Compound	Space group	System	Theory	Remark	Result	measured
rhombohedral AgPd₂La₃	R3̄c, no. 167	-	SevenNet-0 (machine-learned potential)	without LO-TO splitting	maximum zone-center phonon frequency (no LO-TO splitting) 128 1/cm	-
triclinic C₉H₁₁Cu₂N₁₅	P1̄, no. 2	(0 1 1) facet, top layer N (out of HN), then H, H, HN, H (out of HN) and C₂H, from the bulk band edges	HSE06	-	surface electron affinity χ 3.19 eV	-
monoclinic Re₂CuBa₄O₁₂	C2/m, no. 12	-	r2SCAN	-	copper site moment 0.69 Bohr magnetons	-
triclinic CuSe₄S₂Br₂	P1̄, no. 2	-	r²SCAN+rVV10	-	Vzz(Cu) -6.59 ×10²¹ V/m²; Cu-site field-gradient asymmetry parameter 0.29; magnitude of CQ(Cu) 35.1 MHz; max. NQR freq. (Cu) 17.8 MHz; Vzz(S) -27.3 ×10²¹ V/m²; S-site field-gradient asymmetry parameter 0.41	-
monoclinic TiCaCsBr₆	C2, no. 5	-	r²SCAN+U+rVV10	-	mn* at 2° to the bc-plane normal 8.9 m_e; electron effective mass along b 24 m_e; electron m* at 2° relative to the c axis 34 m_e	-
rhombohedral La₄SiO₂	R3̄m, no. 166	(101̄4) facet	r2SCAN	-	WF 3.07 eV	-
tetragonal GeO₂	-	under uniaxial strain of -1% in the [110] direction	HSE06	-	computed minimum direct energy gap 3.843 eV	unstrained GeO2 (rutile, P42/mnm): band gap = 4.68 eV
BaCu2Se2	Pnma	-	r2SCAN	-	implicit (volume expansion) part of the temperature derivative of the energy gap at room temperature -0.18 meV/K; band gap shift due to zero-point lattice expansion -15 meV; ΔEg(300 K) from thermal expansion (incl. zero-point) -55 meV	-
A-type sesquioxide-structured La₂O₃(0001) covered by Cr(110)	-	-	r²SCAN+rVV10	this method failed a lab check: a work of adhesion's change between two substrates	ideal work of separation 1.70 J/m^2; adhesion work (no more than twice the surface energy of the metal) 1.70 J/m^2; contact angle θ 117 degrees	-
tetragonal AlInSb₂	P4̄m2, no. 115	under biaxial strain of -1.6% in the (001) plane	LDA (VWN)	-	computed minimum direct energy gap 0.295 eV	-
trigonal CdMgSeS	P3m1, no. 156	-	r²SCAN and r²SCAN+rVV10	signs depend on the cell's orientation	Pockels coefficient r22 1.60 pm/V; Pockels coefficient r33 1.12 pm/V; Pockels coefficient r13 -0.56 pm/V; Pockels coefficient r51 -0.43 pm/V	-
In2SiS3	P-1	-	r²SCAN+rVV10	-	avg. on-site spring constant k of In 32 N/m; avg. on-site spring constant k of Si 301 N/m; avg. on-site spring constant k of S 136 N/m	-
ErSeF	Pnma	-	r2SCAN	-	density of states effective mass for electrons 1.0 m_e; effective density of states in the conduction band at room temperature 2.6e+19 cm⁻³; energy distance from the lowest conduction band to the next 0.00 eV; hole effective mass 0.56 m_e; hole density-of-states effective mass 0.69 m_e; VB effective density of states at room temperature 1.4e+19 cm⁻³	-
YBi(PO4)2	I-4m2	interstitial Bi	DD-RSH-CAM	further charges may be stable	(-/2-) CTL above the VBM 5.89 eV; (-/2-) CTL below the CBM 1.76 eV; (2-/3-) CTL above the VBM 5.91 eV; (2-/3-) CTL below the CBM 1.74 eV	-
Sr-terminated orthorhombic perovskite-structured SrZrO₃(010) covered by Nb(110)	-	-	r²SCAN+rVV10 with HSE06 band edges	-	n-SBH 0.918 eV	-
rhombohedral PbGe₂Si₇	R3m, no. 160	-	PET-OMat-S (machine-learned potential)	-	minimum optical phonon frequency ω_min at the Γ point (imaginary modes negative) 38.45 1/cm	-
trigonal Hf₄SSe₆Te	P3m1, no. 156	-	rVV10	-	DOS within ~0.4 eV of EF 0.219 states/eV per atom	-
cubic GdLiFr₂I₆	Fm3̄m, no. 225	-	r²SCAN+rVV10	-	VB effective density of states at room temperature 2.5e+20 cm⁻³; spacing between the uppermost valence band and the next one of like spin 0.00 eV; energy distance to the opposite-spin VBM 0.01 eV	-
monoclinic BiBaSe₃	C2/m, no. 12	-	r²SCAN+rVV10	-	bandgap pressure coefficient αP -81.5 meV/GPa; computed volume deformation potential of the band gap aV 2.18 eV; computed volume deformation potential of the minimum direct band gap 2.00 eV; bulk modulus −V(∂P/∂V) 26.8 GPa	-
CsYCdSe3	Cmcm	Cd vacancy	r²SCAN+rVV10 with HSE06 band edges	further charges may be stable	zero-phonon line for electron capture in charge state -1 1.95 eV; reorganisation energy λ for electron capture by a centre of charge -1 0.64 eV; average vibrational quantum for electron capture by a centre of charge -1 17 meV; S (Huang–Rhys, lower bound) for e⁻ capture at q = -1 36.8; classical ΔEb for nonradiative electron capture at charge -1 0.68 eV; emission peak energy for radiative electron capture in charge state -1 1.32 eV	-
tetragonal Ga₄Ir₃RhSr₂	P4̄m2, no. 115	-	r2SCAN	-	unscreened free-electron (Drude) plasma energy 3.64 eV; smallest principal value of unscreened ħω_p 2.39 eV; lowest bulk plasmon energy 13.33 eV; −ε′/ε″ (633 nm) 0.18; solar absorptance of an opaque sample 40 %; daylight transmission at 10 nm thickness 22 %	-
C7H10AgClN2O4	P-1	-	HSE06	-	computed bandgap energy 4.05 eV	-
orthorhombic GaAgS₂	Pna2₁, no. 33	-	r2SCAN	-	peak center of the strongest Raman line 284 1/cm; percent area of the most intense Raman band 58; scattering efficiency of the strongest Raman-active phonon 1900 ×10⁻⁹ per cm per sr; sum of the scattering efficiencies of all Raman lines 3300 ×10⁻⁹ per cm per sr; Tr(ε∞)/3 6.13	GaAgS2 (chalcopyrite, I-42d): electronic permittivity = 5.7
cubic GaPdSi	F4̄3m, no. 216	-	r2SCAN	-	number of 4d electrons per palladium atom in filled states 9.2; band center ε_4d − EF of occupied Pd states -4.41 eV; number of 4s electrons per gallium atom in filled states 1.1; band center ε_4s − EF of occupied Ga states -6.77 eV; number of 4p electrons per gallium atom in filled states 2.0; band center ε_4p − EF of occupied Ga states -4.11 eV	-
rhombohedral CaMnB₂O₆	R3̄, no. 148	for T = 300 K	r²SCAN+U	-	κL,a 16 W m-1 K-1; κL along b 16 W m-1 K-1; κ_lat (c axis) 8.7 W m-1 K-1	-
orthorhombic Cu₂SiS₂Te	Imm2, no. 44	under 12 GPa	PET-OMat-S+D3(BJ) (machine-learned potential)	-	volume per atom 17.4 Å^3/atom	-
cubic Mo₂MgO₄	Fd3̄m, no. 227	u: 4.3, double counting: following, bands: r2scan, kelvin: 600	r²SCAN+DMFT at 600 K with U = 4.3 eV, paramagnetic	-	DMFT long-time local moment along one axis in the paramagnetic state, maximum over sites 2.56 Bohr magnetons; largest unscreened (instantaneous) local moment along one axis within DMFT 2.77 Bohr magnetons	-
Ag2CdSiSSe3	Cm	-	PBEsol	-	transverse acoustic velocity vT in polycrystalline form 1.723 km/s; Debye characteristic temperature from elastic data 200.6 K	-
non-crystalline La₂O₃–SiO₂ (41.8 mol% La₂O₃, 58.2 mol% SiO₂)	-	-	r²SCAN+rVV10	a learned potential made the glass	harmonic cV at 100 K 0.192 kJ/(kg K); harmonic cV at 150 K 0.271 kJ/(kg K); harmonic cV at 200 K 0.329 kJ/(kg K); harmonic cV at 250 K 0.373 kJ/(kg K); harmonic cV at room temperature 0.407 kJ/(kg K); harmonic cV at 400 K 0.455 kJ/(kg K)	-
half-Heusler SnAuSc	F4̄3m, no. 216	(3 1 1) facet, top layer half a plane of Au, then Sn, from the bulk band edges	r2SCAN	-	surface electron affinity χ 4.00 eV	-
monoclinic Hf₃S₅Se	Cm, no. 8	-	r²SCAN+D3(BJ)	-	cell parameter a 13.48 Å; unit cell dimension b 3.649 Å; c-axis length 8.688 Å; ρ 6.244 g/cm³; nearest-neighbor distance averaged over all atoms 2.545 Å; ∠(a, c) of the conventional cell 105.4 degrees	-
monoclinic C₈H₈BrNO₂	P2₁/c, no. 14	-	r²SCAN+rVV10	-	magnitude of CQ(Br) 547 MHz; max. NQR freq. (Br) 275 MHz	-